DFT results

* Ti2N in P-3m1: r2SCAN unit-cell volume (Z = 1) 36.99 Å³
* CuSiO₃ (copper metasilicate) in Pmn2₁, No. 31: PBE unit-cell volume (10 atoms) 144.2 Å³
* Ta₃Ru in P4/mmm, No. 123: r2SCAN unit-cell volume 67.44 Å³, number of formula units Z 1
* Si₄O₇ in R3̄, No. 148: r2SCAN+U unit-cell volume (hexagonal axes, 33 atoms) 510.2 Å³
* TaNb₃O₈F₄ in Pmm2, No. 25: PBEsol unit-cell volume 240.5 Å³, number of formula units Z 1
* Cd₂Zn₃Se₃Te₂ in R3m, No. 160: Stillinger-Weber (force field) unit-cell volume (hexagonal axes) 803.7 Å³, number of formula units Z 3
* K₂O₂ (potassium peroxide) in Cmce, No. 64: LDA unit-cell volume (Z = 4) 276.2 Å³
* KMgZn₃Bi₃ in R3m, No. 160: PET-OMat-S (machine-learned potential) unit-cell volume (hexagonal axes) 737.4 Å³, number of formula units Z 3
* HfTi2SiO8 in C222: PBE unit-cell volume 277.9 Å³, number of formula units Z 2
* InGa3P3Sb in R3m: SOGGA unit-cell volume (hexagonal axes, 24 atoms) 556.2 Å³
* Lu2In2AlGaN6 in Pm: MACE-MPA-0+D3(BJ) (machine-learned potential) unit-cell volume (12 atoms) 136.4 Å³
* ZnGeTeO6 in P312: PBE unit-cell volume (9 atoms) 101.7 Å³